DFT-PBE predicts that GeSi4C5 (R3m) has a unit-cell volume (hexagonal axes) of 326.7 Å³ and a number of atoms in the cell of 30. DFT-HSE06 predicts that Ba2Mn2FeCoP4 (C222) (remark: doubtful: the cells may be in different spin or electronic states, so their differences needn't come from the stated change) has a unit-cell volume (20 atoms) of 353.8 Å³. r2SCAN-L predicts that Al₃Rh₂Nb (No. 123) has a unit-cell volume (6 atoms) of 86.52 Å³. DFT-r2SCAN gives Cd₂SiO₄ (cadmium orthosilicate) (No. 55) a unit-cell volume of 152.3 Å³ and a number of formula units Z of 2. MACE-MPA-0 (machine-learned potential) gives calcite calcium carbonate a unit-cell volume (hexagonal axes, Z = 6) of 378.5 Å³ and a volume per atom of 12.62 Å³. DFT-r2SCAN gives TiMo (Pm-3m) a unit-cell volume (2 atoms) of 31.44 Å³. PET-MAD-S 1.6 (machine-learned potential) predicts that Zn₂CuAg (No. 119) has a unit-cell volume (Z = 2) of 112.0 Å³ and a volume per atom of 14.00 Å³. DFT-PBEsol gives Ti3Ru2Al (P4/mmm) a unit-cell volume of 87.80 Å³, a number of formula units Z of 1 and a volume per atom of 14.63 Å³. DFT-PBEsol gives CdLiRbS₂ (No. 156) a unit-cell volume of 119.2 Å³, a number of formula units Z of 1 and a volume per atom of 23.84 Å³. PET-MAD-S 1.6 (machine-learned potential) predicts that WC-type tantalum arsenide has a unit-cell volume (Z = 1) of 34.70 Å³. HSE06+D3 gives InSiTe₃ (No. 162) a unit-cell volume (Z = 2) of 313.9 Å³ and a volume per atom of 31.39 Å³. DFT-r2SCAN gives CdLaB₅O₁₀ (No. 14) a unit-cell volume of 669.1 Å³ and a number of atoms in the cell of 68. DFT-r2SCAN predicts that alpha-germanium monotelluride has a unit-cell volume (hexagonal axes) of 167.9 Å³ and a number of atoms in the cell of 6. PET-OMat-S (machine-learned potential) predicts that ordered Ge₀.₅Si₀.₅O₂ (No. 65) has a unit-cell volume of 106.4 Å³, a number of atoms in the cell of 12 and a volume per atom of 8.870 Å³. DFT-r2SCAN predicts that HfAlO₂N (No. 12) has a unit-cell volume (20 atoms) of 234.6 Å³. DFT-PBEsol gives Mn3BeSi4 (P4/mmm) a unit-cell volume of 86.16 Å³ and a number of formula units Z of 1. DFT-PBEsol gives VMgF₆ (No. 148) a unit-cell volume (hexagonal axes, Z = 3) of 319.3 Å³. DFT-PBE gives Sn₂PbCaO₆ (No. 123) a unit-cell volume of 137.1 Å³ and a number of formula units Z of 1. DFT (LDA) gives Bi2Sb2S2Te3Se (Cm) a unit-cell volume of 568.4 Å³, a number of formula units Z of 2 and a volume per atom of 28.42 Å³. DFT (LDA) predicts that CdY₂S₄ thiospinel has a unit-cell volume (Z = 8) of 1344 Å³. DFT-r2SCAN gives Pt2Hf7N6 (P63/mmc) a unit-cell volume of 846.0 Å³ and a number of formula units Z of 4. SevenNet-l3i5 (machine-learned potential) predicts that Ti₇ZrO₄ (No. 156) has a unit-cell volume of 152.6 Å³ and a number of formula units Z of 1. DFT-r2SCAN gives ZnMnP₂O₇ (No. 5) a unit-cell volume of 243.2 Å³ and a number of atoms in the cell of 22. DFT-PBEsol predicts that RuOsSrO₆ (No. 149) has a unit-cell volume of 123.2 Å³ and a number of formula units Z of 1.